Computed values

We ran r2SCAN+D3 on chalcopyrite CuAlS2 (I-42d) and found that its Debye sound velocity is 3.63 km s⁻¹, its maximum sound velocity over all directions is 6.77 km s⁻¹, its minimum sound velocity over all directions is 2.57 km s⁻¹, its acoustic impedance Z (polycrystal) is 22.5 MRayl and its amorphous limit of the lattice thermal conductivity at 300 K from the Cahill model is 0.91 W/mK.